hexagonal GaSiSbTe in P-6m2 was studied in vdW-DF3-opt2, where its cell volume V equals 235.8 Å³, its number of formula units Z equals 2 and its volume per atom equals 29.48 Å³. Within r²SCAN+rVV10, monoclinic MnCoNiS3 in P21/m is found to have a unit cell volume (Z = 2) of 201.5 Å³ and a volume per atom of 16.79 Å³. SnGeO4 in Cmmm was studied in rVV10, where its volume of the unit cell equals 135.2 Å³ and its number of formula units Z equals 2. CH3I in Pnma was studied in r²SCAN+D4, where its volume of the conventional unit cell (20 atoms) equals 311.8 Å³. Within r²SCAN, wurtzite indium monoarsenide in P63mc is found to have a volume of the unit cell (4 atoms) of 113.9 Å³ and a volume per atom of 28.49 Å³. Within PBEsol, orthorhombic Al2Cs2Br3Cl3 in Fmm2 is found to have a unit cell volume of 1209 Å³ and a number of formula units Z of 4. Within r²SCAN+rVV10, hexagonal Sc18NaS21 in P-62m is found to have a cell volume of 777.6 Å³ and a number of formula units Z of 1. Within PBE+D3(BJ), orthorhombic HgCdSe2 in Pmn21 is found to have a unit-cell volume of 232.1 Å³, a number of formula units Z of 2 and a volume per atom of 29.01 Å³. Within LDA, triclinic H2Zn4AsPO10 in P1 is found to have a volume of the conventional unit cell of 191.8 Å³ and a number of formula units Z of 1. orthorhombic Ru3WN4 in Cmm2 was studied in PET-OMat-S (machine-learned potential), where its unit cell volume equals 186.0 Å³ and its number of formula units Z equals 2. Within PBE, hexagonal Ni4NdB in P6/mmm is found to have a unit cell volume of 154.1 Å³ and a number of atoms in the cell of 12. orthorhombic Cr2PdRb2Se4 in Fmmm was studied in r²SCAN+rVV10, where its unit cell volume equals 963.7 Å³ and its number of formula units Z equals 4. Within PET-OMat-S (machine-learned potential), tetragonal Ni2PdCo2 in I4/mmm is found to have a volume of the unit cell of 118.1 Å³, a number of formula units Z of 2 and a volume per atom of 11.81 Å³. Within r²SCAN, trigonal Be2ZnN2 in P-3m1 is found to have a conventional cell volume of 38.35 Å³ and a number of atoms in the cell of 5. Within PBE, rhombohedral SnPb3 in R3m is found to have a volume of the unit cell (hexagonal axes) of 500.4 Å³ and a number of formula units Z of 3. Within r²SCAN, monoclinic GaIn5Ag in C2/c is found to have a conventional cell volume (28 atoms) of 672.0 Å³ and a volume per atom of 24.00 Å³.